DFT results

DFT-r2SCAN gives orthorhombic ZrSn2 [Fddd] a bulk modulus K of 95 GPa.

DFT-r2SCAN gives tetragonal Sr2Pd4AuSn3 [P-4m2] a bulk modulus K of 83 GPa.

DFT-r2SCAN gives orthorhombic ScCoB [Pnma] a DOS at the Fermi level of 0.40 per eV per atom.

r²SCAN+rVV10 gives orthorhombic Pd3Te2 (010) deposited on tetragonal Ba4As2O (001) a shortest distance across the interface of 2.41 angstrom.

DFT-r2SCAN predicts that cubic Hf2Rh6B [Fm-3m] has a principal EFG component Vzz at the Hf site of 0.00 ×10²¹ V/m², a principal EFG component Vzz at the Rh site of -2.80 ×10²¹ V/m², an asymmetry parameter η of the Rh EFG tensor of 0.00 and a principal EFG component Vzz at the B site of 0.00 ×10²¹ V/m².

r²SCAN+rVV10 predicts that cubic KReCl6 [F-43m] has a Re 5d partial density of states at the Fermi level per eV per Re atom of 2.40 and a Cl 3p partial density of states at the Fermi level per eV per Cl atom of 0.39.

PET-OMat-S (machine-learned potential) predicts that trigonal Sn2Ge7Si3 [P3m1] has an enthalpy of formation of 0.07 eV/atom.

DFT-HSE06 predicts that the (001) surface of PtS2 [Fd-3m] (7.5 Å film) has a surface electron affinity (EA) of 5.38 eV.

r²SCAN with HSE06 band edges gives an Al substitutional on Si in hexagonal Y3CuSiS7 [P63] (in the growth that favours it most) (remark: further charges may be stable) a formation energy in the +1 charge state with the Fermi level at the valence band maximum of 1.11 eV, a formation energy in the 0 charge state with the Fermi level at the valence band maximum of 0.90 eV and a formation energy in the -1 charge state with the Fermi level at the valence band maximum of 1.30 eV.

r²SCAN+rVV10 gives tetragonal MnGa (001) deposited on tetragonal Cr5B3 (101) an ideal work of separation (W_sep) of 5.29 J m⁻² and a shortest distance across the interface of 2.16 angstrom.

DFT-r2SCAN predicts that tetragonal Bi2MgO4 [P42/mbc] has a per-atom electron population of the occupied Bi(6s) states of 1.6, a Bi 6s-band center vs. VBM (occupied states) of -8.22 eV, a per-atom electron population of the occupied Bi(6p) states of 1.6, a Bi 6p-band center vs. VBM (occupied states) of -3.11 eV, a per-atom electron population of the occupied O(2p) states of 5.1 and an O 2p-band center vs. VBM (occupied states) of -2.15 eV.

DFT-r2SCAN predicts that D023-vanadium trialuminide has an ε″ (interband, 3 eV) of 17 and an ε″ (interband, 5 eV) of 17.

r²SCAN+rVV10 predicts that monoclinic MgPSe2S [C2/m] (at 600 K) has a force from third-order IFCs as % of that from second-order IFCs at classical thermal displacements of 23, a % of heat-carrying phonon scattering from 4ph processes of 12 and a percentage contribution of tunneling to thermal conductivity of 6.

r²SCAN+rVV10 predicts that tetragonal Zn3AlSb3 [P42/nmc] has a magnetic moment of 0.00 μB/atom.

DFT-r2SCAN gives monoclinic Ta12O29 [C2/m] a vib. free energy (50 K) of 68 meV atom⁻¹, a vib. free energy (100 K) of 66 meV atom⁻¹, a vib. free energy (200 K) of 57 meV atom⁻¹, a vib. free energy (298 K) of 40 meV atom⁻¹, a vib. free energy (600 K) of -48 meV atom⁻¹ and a vib. free energy (1000 K) of -219 meV atom⁻¹.

DFT-r2SCAN predicts that monoclinic La2Mg3Ni2In [Cm] has a resistivity–mean free path product along the worst axis of 54.0 ×10⁻¹⁶ Ω m².

DFT-r2SCAN gives hexagonal ScZnSn [P63/mmc] (remark: metallic, and in good metals electrons carry most of the heat) a κel at 300 K from the Wiedemann–Franz relation of 29 W m-1 K-1, a B/G ratio of 1.65, a longitudinal sound velocity of 4.66 km s⁻¹, a transverse wave speed cT of 2.70 km s⁻¹, a Debye sound velocity vD of 3.00 km s⁻¹, a θD of 325 K and a minimal lattice thermal conductivity (k_min) of 0.74 W m-1 K-1.

DFT-r2SCAN predicts that rhombohedral Li2Ba2TeO6 [R-3m] has a valence-band hole effective mass within the ab plane of 2.1 m_0 and a hole effective mass along [001] of 3.9 m_0.

r²SCAN with spin–orbit coupling gives BaAgF6 [P-1] a silver orbital moment m_orb for the [−0.21 1 0.71] spin direction of 0.004 Bohr magnetons and a silver orbital moment m_orb for the [1 0.20 0.37] spin direction of 0.064 Bohr magnetons.

DFT-r2SCAN gives tetragonal LiCu2P2 [I4/mmm] a resistivity–mean free path product along the worst axis of 17.5 ×10⁻¹⁶ Ω m².

DFT-r2SCAN gives tetragonal KTlMg2F6 [P4/mmm] a second-order elastic constant C11 of 137 GPa, a second-order elastic constant C12 of 50.3 GPa, a second-order elastic constant C13 of 50.0 GPa, a second-order elastic constant C33 of 136 GPa, a second-order elastic constant C44 of 48.3 GPa and a second-order elastic constant C66 of 49.1 GPa.

r²SCAN+rVV10 predicts that orthorhombic MoO3 (100) deposited on tetragonal Sm2O2Te (102) has an ideal work of separation (W_sep) of 0.84 J m⁻², a shortest distance across the interface of 2.29 angstrom and an interface dipole Δ of 3.53 eV.

r²SCAN+rVV10 gives orthorhombic BaCaMgAs2 [Cmc21] an averaged Ba self-IFC of 60 N/m, an averaged Ca self-IFC of 79 N/m, an averaged Mg self-IFC of 88 N/m and an averaged As self-IFC of 90 N/m.

DFT-r2SCAN predicts that orthorhombic ScPt2Al [Pmmm] has a DOS at the Fermi level of 0.33 per eV per atom.